Simulation summary

triclinic FeSn$_2$F$_6$ (space group P$\bar{1}$, triclinic) was studied in r²SCAN+U+rVV10 and HSE06, where its static dielectric constant ε$_0$ equals 27.3. Within HSE06 + spin-orbit coupling, free holes in hexagonal YAgO$_2$ (space group P6$_3$/mmc, hexagonal) is found to have a peak τ-scaled power factor σS²/τ at 300 K of 43 ×10¹⁰ W/(m K² s), a peak τ-scaled power factor σS²/τ at 600 K of 64 ×10¹⁰ W/(m K² s) and a peak τ-scaled power factor σS²/τ at 900 K of 76 ×10¹⁰ W/(m K² s). Fr2CuBrCl3 (space group I4mm) was studied in r²SCAN+rVV10, where its site-projected magnetic moment of Cu equals 0.57 μ_B and its site-projected magnetic moment of Br equals 0.08 μ_B. Within rVV10, monoclinic HfTiSe$_2$Te$_2$ (space group Pm, monoclinic) (+1.5% (100) biaxial strain, out-of-plane dimension fixed) is found to have a density of states N(E) averaged over approximately E$_F$ ± 0.2 eV of 0.370 states/eV per atom, a strain energy per atom of 3.757 meV atom⁻¹ and a mean in-plane stress σ$_∥$ (positive = tensile) of 1.522 GPa. RuO2 on 4H-SiC(000-1) was studied in r²SCAN with HSE06 band edges (remark: this method failed its lab check), where its electron Schottky barrier equals 2.30 eV and its hole Schottky barrier equals 0.83 eV. Within r2SCAN, rhombohedral Ta$_5$Nb$_2$Ni$_6$ (space group R$\bar{3}$m, rhombohedral) is found to have a N(E$_F$) of 1.04 per eV per atom. cubic iridium triantimonide (space group Im$\bar{3}$, cubic) was studied in HSE06 + spin-orbit coupling, where its intrinsic carrier density at 600 K equals 1e+16 cm⁻³ and its intrinsic carrier density at 900 K equals 2.9e+17 cm⁻³. tetragonal ZrTaZn$_6$ (space group P4/mmm, tetragonal) was studied in r2SCAN, where its ratio of absorption cross-section to particle volume for a small sphere suspended in water at wavelengths of 400 to 700 nm equals 16 μm²/μm³ and its ratio of absorption cross-section to particle volume for a small sphere suspended in water at wavelengths of 700 to 1350 nm equals 7.1 μm²/μm³. Within r²SCAN with hybrid band edges, amorphous Zr0.8Mg0.2O1.54N0.17 on GaN (remark: a learned potential made the glass; this method failed a lab check: barrier for electrons) is found to have a CBO (insulator minus the semiconductor) of 1.248 eV. Within r²SCAN + spin-orbit coupling, holes in IrSF (space group P3m1) (remark: The undoped crystal's own electrons and holes change the coefficient by 10 μV/K or more up to 10¹⁸ per cm³ at 900 K, and the second set's often at heavier doping and lower temperature too. Those values hang on the gap, and on giving electrons and holes the same relaxation time. r2SCAN usually makes a gap too narrow. HSE06 gives these bands a gap of 1.90 eV) is found to have a peak τ-scaled power factor σS²/τ at 300 K of 5.0 ×10¹⁰ W/(m K² s), a peak τ-scaled power factor σS²/τ at 600 K of 14 ×10¹⁰ W/(m K² s) and a peak τ-scaled power factor σS²/τ at 900 K of 26 ×10¹⁰ W/(m K² s). Within r2SCAN, Sc5ZrN6 (space group C2/m) is found to have a theoretical energy gap of 0.00 eV. Mg4GaSn5 (space group P4/mmm) was studied in mBEEF, where its density of states N(E) averaged over approximately E$_F$ ± 0.2 eV equals 0.408 states/eV per atom. Within r²SCAN+D3(BJ), 3R-tantalum diselenide (6 GPa) is found to have a frequency of the lowest Γ-point optical mode (negative values denote imaginary frequencies) of 151.7 1/cm. A $\mathrm{V_{O}}$ center in cubic strontium yttrium oxide (space group Fd$\bar{3}$m, cubic) (under the most favorable growth conditions for the defect) was studied in r²SCAN with HSE06 band edges (remark: further charges may be stable), where its energy of formation for net charge +2 with the electron chemical potential at the VBM equals -5.71 eV, its energy of formation for net charge +1 with the electron chemical potential at the VBM equals -3.17 eV and its energy of formation for net charge 0 with the electron chemical potential at the VBM equals 0.82 eV. Within r2SCAN, orthorhombic BaMgN$_{12}$ (space group F222, orthorhombic) is found to have an average electronic part of the relative permittivity of 2.983 and a n$_{avg}$ (long-wavelength limit, mean over directions) of 1.727. Within r2SCAN, the Pd$_2$Si–GaP(110) interface is found to have an interface energy per unit area of 1.20 J m-2. rhombohedral CH$_2$CoO$_3$ (space group R$\bar{3}$, rhombohedral) was studied in r²SCAN+U+rVV10, where its splitting between the top valence band and the next same-spin band equals 0.00 eV and its energy distance to the opposite-spin VBM equals 0.02 eV. Within r2SCAN, hexagonal Ti$_2$AlB$_6$ (space group P6/mmm, hexagonal) is found to have a principal EFG component V$_{zz}$ at the Ti site of 1.87 ×10²¹ V/m², a Ti quadrupolar asymmetry parameter η$_Q$ of 0.00, an absolute value of eQV_zz/h at the titanium nucleus of 11.2 MHz, a highest nuclear quadrupole resonance frequency of titanium of 2.40 MHz, a principal EFG component V$_{zz}$ at the Al site of 0.69 ×10²¹ V/m² and an Al quadrupolar asymmetry parameter η$_Q$ of 0.00. Within HSE06, monoclinic Tl2UI4F2 (space group C2/m) is found to have a theoretical minimum direct energy gap of 3.34 eV. hexagonal Mn$_5$Si$_3$B (space group P6$_3$/mcm, hexagonal) was studied in r2SCAN, where its max. atomic moment equals 2.64 μ_B, its μ$_{0M}$ equals 1.42 T, its absolute value of the spin polarization at E$_F$ equals 10 % and its E(lowest non-FM order) − E(FM) equals 108 meV per magnetic atom. Sr2Gd2O5 (space group P4/mmm) was studied in r2SCAN, where its formation energy from the elements equals -3.13 eV/atom. Within HSE06, monoclinic Pt$_2$GeP$_2$S (space group Pc, monoclinic) is found to have a formation energy from the elements of -0.76 eV/atom. Au3InTiTe4 (space group P-43m) was studied in r²SCAN+rVV10 (remark: elastically unstable), where its C11 equals 55.2 GPa, its C12 equals 36.9 GPa and its C44 equals -6.3 GPa. the tetragonal Fe$_5$SiB$_2$ (211) surface (space group I4/mcm, tetragonal) was studied in r2SCAN, where its surface energy equals 2.46 J m-2.